Simulation summary

Task: estimate the r2SCAN+rVV10 result for NiPS3 in C2/m.
Answer: unit-cell volume 369.2 Å³ and number of atoms in the cell 20